DFT (PBE) predicts that WC-type NW has a volume of the unit cell (2 atoms) of 20.75 Å³.
DFT (PBEsol) predicts that CuSc2V3 (space group R-3m) has a volume of the unit cell (hexagonal axes) of 282.2 Å³, a number of formula units Z of 3 and a volume per atom of 15.68 Å³.
LAK gives Al2SnTe (space group I-42d) a volume of the unit cell of 506.9 Å³ and a number of atoms in the cell of 16.
DFT (LDA) predicts that Zr6CuIn (space group Pm-3) has a volume of the unit cell of 157.9 Å³, a number of formula units Z of 1 and a volume per atom of 19.74 Å³.